crystal; space group; system; theory; Seebeck coefficient S at T = 300 K and doping concentration 1e+18 cm⁻³ [uV/K]; Seebeck coefficient S at T = 300 K and doping concentration 1e+19 cm⁻³ [uV/K]; Seebeck coefficient S at T = 300 K and doping concentration 1e+20 cm⁻³ [uV/K]; Seebeck coefficient S at T = 300 K and doping concentration 1e+21 cm⁻³ [uV/K]
dicalcium nitride hydride; Fd-3m; free holes; HSE06 + spin-orbit coupling; 759; 561; 363; 168
La3Ga5HfO14; P321; free holes; r2SCAN + spin-orbit coupling; 747; 549; 351; 155
ordered Ba0.2Ca0.8Se; C2/m; conduction electrons; HSE06 + spin-orbit coupling; -482; -289; -121; -30
Ir4Si5; P21/m; free holes; HSE06 + spin-orbit coupling; -2; -2; -1; -2